Within r2SCAN+rVV10, Yb3Si5(10-10)/As2Te3(100) is found to have a shortest distance across of 2.27 Å and an interface dipole of -1.00 eV. Within r2SCAN+rVV10, Pn-3m SiC2N4(110) on Ia-3 La2O3(110) is found to have a shortest distance across of 1.58 Å. Within r2SCAN+rVV10, Na3OCl(110)/BiPO4(10-10) is found to have a shortest distance across of 2.01 Å. Within r2SCAN+rVV10, InPO4(011)/RbI(100) is found to have a shortest distance across of 2.74 Å. Within r2SCAN+rVV10, TaC(100)/ZrSe2(0001) is found to have a shortest distance across of 2.79 Å and an interface dipole of -1.50 eV. Cu(111)/BaMg2As2(0001), fit 2 was studied in r2SCAN+rVV10, where its shortest distance across equals 2.59 Å and its interface dipole equals 1.95 eV. Within r2SCAN+rVV10, TaSb2(001)/ZnSe(100) is found to have a shortest distance across of 2.60 Å and an interface dipole of -0.45 eV. Within r2SCAN+rVV10, Bi3Se4(0001)/BiOF(001) is found to have a shortest distance across of 3.20 Å and an interface dipole of -0.163 eV. Within r2SCAN+rVV10, HfN(100)/SnSb2Te4(0001) is found to have a shortest distance across of 3.01 Å and an interface dipole of -1.78 eV. Within r2SCAN+rVV10, Nb3Sn(111)/Bi2O2Se(101) is found to have a shortest distance across of 1.86 Å. Within r2SCAN+rVV10, Cr(100)/NaF(100) is found to have a shortest distance across of 2.13 Å and an interface dipole of 2.02 eV. NbAs(001)/tetragonal ZrO2(001) was studied in r2SCAN+rVV10, where its shortest distance across equals 2.06 Å. MgAu(110)/Y2GeO5(20-1) was studied in r2SCAN+rVV10, where its shortest distance across equals 2.00 Å and its interface dipole equals 0.97 eV. TaN(11-20) [P-62m]/SrHBr(001) was studied in r2SCAN+rVV10, where its shortest distance across equals 3.35 Å. SiO2(101) [I-42d]/Ba3P2O8(0001) was studied in r2SCAN+rVV10, where its shortest distance across equals 2.73 Å. CuS(0001)/hexagonal C(0001) was studied in r2SCAN+rVV10, where its shortest distance across equals 3.06 Å.